Simulation summary

1. Ca5MoN5 in Pbcm, no. 57: r2SCAN energy above hull 9 meV/atom, cohesive energy 4.75 eV/atom, density 3.47 g/cm³
2. KCuHgS2 in P2/c, no. 13: r2SCAN+rVV10 energy above hull 49 meV/atom, cohesive energy 3.01 eV/atom, density 5.02 g/cm³, formation energy with spin-orbit coupling -0.622 eV/atom